Simulation summary

Within HSE, Ca2S3O3 (C2) is found to have a CBM effective mass of 0.74 m0.

Within r²SCAN, K3PrPm2O6 (#12) is found to have a CBM effective mass of 0.71 m0.